With DFT (PBEsol), we obtain for Fe$_3$Cu$_3$Se$_4$ (space group Cm) a volume of the unit cell (Z = 2) of 323.1 Å³.
With PET-OMAD-S (machine-learned potential), we obtain for Zn$_3$Ag$_3$AsP$_2$ (space group P$\bar{6}$) a unit-cell volume (9 atoms) of 150.0 Å³ and a volume per atom of 16.67 Å³.
With DFT (PBEsol), we obtain for PdInSn (space group P6$_3$mc) a unit cell volume of 131.1 Å³ and a number of atoms in the cell of 6.
Calculations on In$_2$Si (space group Fm$\bar{3}$m) with SCAN yield a cell volume V (Z = 4) of 299.8 Å³.
Calculations on PrInO$_3$ (space group Pnma) with r2SCAN+rVV10 yield a unit cell volume of 274.8 Å³ and a number of formula units Z of 4.
Calculations on rhombohedral Al$_4$C$_3$ with r2SCAN0 yield a conventional cell volume (hexagonal axes, Z = 3) of 237.6 Å³ and a volume per atom of 11.31 Å³.
With DFT (PBE), we obtain for NaCl-type HgS a unit cell volume (Z = 4) of 173.5 Å³.
Calculations on Cd$_2$HgS$_3$ (space group P3m1) with Stillinger-Weber (force field) yield a unit cell volume of 299.2 Å³, a number of formula units Z of 2 and a volume per atom of 24.93 Å³.
Calculations on ZrNi$_5$Pt$_3$ (space group Imm2) with SevenNet-0 (machine-learned potential) yield a cell volume of 245.9 Å³ and a number of atoms in the cell of 18.
With PET-MAD-S 1.6 (machine-learned potential), we obtain for AgCu2PTe4 (space group I-42m) a unit cell volume (Z = 2) of 432.4 Å³.
With r2SCAN+rVV10, we obtain for Hf$_2$Ti$_2$Se$_3$S$_5$ (space group P1) a unit cell volume (12 atoms) of 263.8 Å³ and a volume per atom of 21.99 Å³.
Calculations on CsLiHgSe$_2$ (space group I$\bar{4}$m2) with r2SCAN+rVV10 yield a cell volume V of 279.1 Å³ and a number of atoms in the cell of 10.